Simulation summary

At the derived from HSE06, and from the study of self-trapping (r²SCAN, with the carrier's self-interaction removed), with any spin-orbit correction level, Bi2Te2O5(TeO3)2 (P21/c) shows a calculated electron polaron level relative to the valence band maximum, with any spin-orbit correction to Eg of 0.91 eV.
At the derived from HSE06, and from the study of self-trapping (r²SCAN, with the carrier's self-interaction removed), with any spin-orbit correction level, tetragonal K2TiGeO5 (#129) shows a calculated electron polaron level relative to the valence band maximum, with any spin-orbit correction to Eg of 2.88 eV.